Formula  Space group  Method  Remark  Result
ordered W₀.₅Mo₀.₅Se₂  Pmmn  GFN1-xTB (tight binding)  -  volume of the unit cell (12 atoms) 232.0 Å³; volume per atom 19.33 Å³
zinc monosulfide  P6₃/mmc  r²SCAN+D3(BJ)  -  conventional cell volume 64.47 Å³; number of atoms in the cell 4; volume per atom 16.12 Å³
Sc₂Ge  Pnma  r2SCAN  -  unit cell volume (Z = 4) 250.4 Å³; volume per atom 20.87 Å³
ZnPtO2  Pmn21  r2SCAN  -  conventional cell volume (Z = 2) 97.92 Å³
Hf2GeSiO8  Imm2  PBE  -  unit cell volume 260.3 Å³; number of formula units Z 2; volume per atom 10.85 Å³
ZnIr₄Nb₃  P4/mmm  r²SCAN+D3(BJ)-ATM  -  unit cell volume (Z = 1) 121.8 Å³
Ge₂LaNbO₆  R3  vdW-DF2  doubtful: it relaxed to a cell whose proportions differ from the given one's by over 8%  unit-cell volume (hexagonal axes) 480.9 Å³; number of formula units Z 3; volume per atom 16.03 Å³
C₂₆H₂₆Br₂N₂Se₃  P1̄  rVV10  -  cell volume V 1277 Å³; number of formula units Z 2
K₂As₃  Fmmm  PBE  -  cell volume V (Z = 8) 1327 Å³
TiSi3C4  P3m1  PBE  -  unit cell volume 89.02 Å³; number of atoms in the cell 8
La₂S₂Te  I4/mmm  PBE+D3  -  conventional cell volume 297.6 Å³; number of formula units Z 2; volume per atom 29.76 Å³
Rb3TaO8  I-42m  PET-MAD-S 1.6 (machine-learned potential)  -  volume of the conventional unit cell 401.4 Å³; number of formula units Z 2
AgLiSb₂O₄  Pm  SevenNet-l3i5 (machine-learned potential)  doubtful: it relaxed to a cell whose proportions differ from the given one's by over 8%  unit cell volume (8 atoms) 139.2 Å³
Nb2WSi6  C222  PBEsol  -  unit cell volume 252.0 Å³; number of atoms in the cell 18
Ga₄Ag₃PdBa₂  P4̄m2  PET-MAD-S 1.6 (machine-learned potential)  -  cell volume (Z = 1) 228.7 Å³
magnesium carbodiimide  R3̄m  CHGNet 0.3.0 (machine-learned potential)  -  unit cell volume (hexagonal axes) 135.6 Å³; number of formula units Z 3
AuGaY₂  Amm2  SCAN+rVV10  -  volume of the unit cell (Z = 2) 185.9 Å³; volume per atom 23.24 Å³
GaZnIr₂Co₂Ti₂  P4̄m2  r2SCAN  -  unit cell volume (8 atoms) 107.2 Å³
WTiTa₂C₂  P3m1  rSCAN  -  cell volume V 79.06 Å³; number of atoms in the cell 6
TiNb3O6  R-3  r2SCAN  -  unit cell volume (hexagonal axes, Z = 6) 784.2 Å³
perovskite potassium trifluoromagnesate  Pm3̄m  r²SCAN+D3  -  volume of the unit cell 62.25 Å³; number of atoms in the cell 5; volume per atom 12.45 Å³
common salt  R3m  r2SCAN  -  unit-cell volume (hexagonal axes, 54 atoms) 1841 Å³
Pt₄Re  I4/m  r2SCAN  -  unit-cell volume (10 atoms) 150.1 Å³
Sr3TiGeO7  I4mm  HSE06  -  unit cell volume (24 atoms) 299.4 Å³
Ti2Sn  P-62m  LDA  -  unit cell volume (6 atoms) 106.3 Å³
Sn₂ZrS₂Se₄  Cm  rev-vdW-DF2  -  unit-cell volume (18 atoms) 453.7 Å³; volume per atom 25.21 Å³
AgSrSi₃  I4mm  mBEEF  -  volume of the unit cell (Z = 2) 195.2 Å³
Sn₂Ge₃SiN₈  Pm  AM05  -  conventional cell volume 186.4 Å³; number of atoms in the cell 14
LaSeO  I4/mmm  r2SCAN  -  cell volume (Z = 4) 267.6 Å³
Sn₄Ir₃  R3̄m  PBEsol  -  unit cell volume (hexagonal axes) 422.5 Å³; number of formula units Z 3; volume per atom 20.12 Å³
Ga₃CuY₂  Pmm2  r2SCAN  -  volume of the conventional unit cell 118.8 Å³; number of formula units Z 1
Sr₂Ag₂PBi  P3m1  PBEsol  -  conventional cell volume (Z = 1) 155.4 Å³; volume per atom 25.89 Å³